1. RbKTe3 [Pmmn]: r2SCAN meta-GGA V/N 38.7 Å3/atom
2. 1T-PtSe2, two-dimensional (2D) nanosheet, 1-layer slab: optB88-vdW (remark: doubtful: it includes the strain energy of another functional's geometry) cleavage energy 0.37 J m⁻²
3. Rb7Au3W2O8 [P-3m1]: an optimally tuned hybrid (PBE-based) tuned SR EXX fraction 47.9 %, second central moment of the Wannier function used in the tuning procedure 3.99 Å²
4. B4 Os3 Sc1 [No. 59]: r2SCAN meta-GGA calculated density 12.83 g/cm³, cohesive energy (E_coh) 7.09 eV per atom, D(E_F) 0.25 per eV per atom
5. rhombohedral KNbO3: RPBE calculated minimum direct band gap 3.085 eV
6. Ga2 Li1 Sn1 [No. 225], cell parameters taken from LiAg2Sn: DFT (PBEsol) lowest optical-branch frequency at the BZ center (negative for an imaginary mode) 122.4 cm-1
7. β-MnO2 [No. 136], double counting: following, kelvin: 600: PBEsol+DMFT at 600 K with no U on the anions proportion of states on the magnetic ions at the poorer edge of the DMFT band gap, defined as 0 if the gap is absent or set by a broad band 51 %
8. Cu1 Ir1 W2 [No. 25]: r2SCAN meta-GGA electronic density of states near the Fermi level (within about 0.2 eV) 0.609 states/eV per atom, Fermi velocity averaged over the Fermi surface 4.200 10⁵ m/s, orientationally averaged unscreened plasma frequency 5.037 eV, (ρλ)_avg over directions 9.876 10⁻¹⁶ Ω m²
9. ordered Hf0.5Zr0.5C [No. 129]: DFT (PBE) ΔH_f -0.96 eV per atom
10. ordered Sn0.6Ge0.4O2 [No. 14], compare: mixture: LDA against the same mixture LDA energy relative to the mixture of competing phases 51 meV atom⁻¹
11. ScCo4Pd [P63mc]: r2SCAN meta-GGA V/N 13.0 Å3/atom
12. ordered AlAs0.25P0.75 [No. 215]: DFT (PBE) static relative permittivity 10.7
13. arsenopyrite-type RuSbTe [No. 14]: optB86b-vdW ΔH_f -0.28 eV per atom
14. YbBr2 [Pbcn]: the free ion's multiplets theoretical free-ion effective moment per f ion at 300 K 0.00 Bohr magnetons
15. Pd1 Si1 W1 [No. 216]: PET-OMat-S (machine-learned potential) (remark: doubtful: the cell is unstable against strain in DFT) elastic stiffness constant C11 107.4 GPa, elastic stiffness constant C12 180.0 GPa, elastic stiffness constant C44 -61.96 GPa
16. Te–Ga pair in 1.9-µm-thick silicon with a doping concentration of 2×10¹⁴ cm⁻³: VASP (PBE, one k-point) energy of the first level measured from the valence-band edge 0.836 eV, last level's depth below the conduction band minimum 0.318 eV, log₁₀ J_d -19.6 A/cm²